First-principles data

[PET-MAD, harmonic, on a structure that the potential relaxed and DFT didn't] Mo5Si2 [#15]: edge ratio ν_high/ν_low of the lowest-lying vibrational band gap predicted by an ML potential (1 for a gapless spectrum) = 1.13, ZPE (MLIP) = 41.8 meV atom⁻¹, S_vib (298 K, MLIP) = 181.3 J/(mol K)